| Crystal | Space group | Theory | Result |
|---|---|---|---|
| ordered Ba0.5Ca1.5Au | C2/m | DFT-r2SCAN | second-order elastic constant C44 10.4 GPa; second-order elastic constant C55 8.0 GPa; second-order elastic constant C66 17.1 GPa; second-order elastic constant C15 2.1 GPa; second-order elastic constant C25 2.4 GPa; second-order elastic constant C35 -2.1 GPa |
| CdCr2Se3S | Imm2 | DFT-HSE06 | theoretical direct band gap 1.69 eV |